PET-OMAD-S (machine-learned potential) run on SnGe4C [#156] finished: conventional cell volume (Z = 1) = 124.1 Å³, volume per atom = 20.68 Å³
r2SCAN+rVV10 run on Sillén X1 phase BaBiO2Br finished: conventional cell volume = 453.6 Å³, number of atoms in the cell = 20
MACE-MPA-0 (machine-learned potential) run on La2O3 (lanthana) [#191] finished: conventional cell volume = 114.5 Å³, number of formula units Z = 1
PET-OMat-S (machine-learned potential) run on Ta5Rh4Pd [#123] finished: conventional cell volume = 160.3 Å³, number of atoms in the cell = 10
r²SCAN run on Ca(OH)2·5H2O [P1] finished: conventional cell volume = 146.6 Å³, number of atoms in the cell = 20
PET-OMAD-S (machine-learned potential) run on AgAl [#131] finished: conventional cell volume = 129.0 Å³, number of formula units Z = 4
GGA-PBEsol run on CuS [P63/mmc] finished: conventional cell volume (Z = 2) = 56.78 Å³
GGA-PBEsol run on HfMo2Si6 [#21] finished: conventional cell volume (Z = 2) = 253.8 Å³
r²SCAN run on Cu4AgIn [#216] finished: conventional cell volume = 337.7 Å³, number of formula units Z = 4
r2SCAN+rVV10 run on C12H12N10NiO4S2 [#2] finished: conventional cell volume = 444.8 Å³, number of atoms in the cell = 41
GGA-PBE run on R8 germanium [#148] finished: conventional cell volume (hexagonal axes) = 517.8 Å³, number of atoms in the cell = 24
GGA-PBEsol run on ordered BaPdTe0.25Se0.75 [#44] finished: conventional cell volume = 612.1 Å³, number of atoms in the cell = 24, volume per atom = 25.51 Å³
r²SCAN run on Li2BaGe [#59] finished: conventional cell volume (Z = 2) = 200.5 Å³, volume per atom = 25.06 Å³
rev-vdW-DF2 run on ordered Ba0.5Sr0.5Bi2O4 [#8] finished: conventional cell volume (28 atoms) = 527.0 Å³
HSE run on PbGaAlO4 [#125] finished: conventional cell volume (14 atoms) = 207.2 Å³, volume per atom = 14.80 Å³
HSE12s run on Nb3WAl2C2 [P3m1] finished: conventional cell volume (Z = 1) = 111.9 Å³